Simulation summary

PdNaRbC2 (P3m1, no. 156)
functional: LDA
cell volume V (Z = 1): 107.7 Å³

FeF2·2H2O (C2/m, no. 12)
functional: r2SCAN+rVV10
cell volume V (Z = 2): 151.7 Å³

AuScSi (P6_3/mmc, no. 194)
functional: r2SCAN
cell volume V: 109.6 Å³
number of formula units Z: 2

CuBaSbSe3 (Pbam, no. 55)
functional: r2SCAN+rVV10
cell volume V: 1342 Å³
number of atoms in the cell: 48

NaAuF6 (R-3)
functional: SevenNet-0+D3(BJ) (machine-learned potential)
cell volume V (hexagonal axes, Z = 3): 332.8 Å³

SnSi4 (I-4m2, no. 119)
functional: LDA
cell volume V: 437.8 Å³
number of formula units Z: 4

B2 cobalt monoaluminide
functional: PBEsol
cell volume V: 22.44 Å³
number of atoms in the cell: 2

Sn5GeS2Se2Te2 (Cm, no. 8)
functional: r2SCAN
cell volume V (24 atoms): 680.3 Å³